First-principles data

Compound & Space group & Case & Method & Remark & Highest phonon wavenumber at q = 0 (without LO–TO splitting) [cm⁻¹] \\
\hline
TlTaWO6 & No. 74 & - & DFT-r2SCAN & without LO-TO splitting & 967 \\
Tl2MoO6 & No. 162 & with the lattice vectors of In2MoO6 & DFT-PBEsol & without LO-TO splitting & 832 \\